DFT results

With r2SCAN+rVV10, we obtain for Ag4CuSe4 (P1) a product of resistivity and electron mean free path along the least favourable axis of 239 ×10⁻¹⁶ Ω m².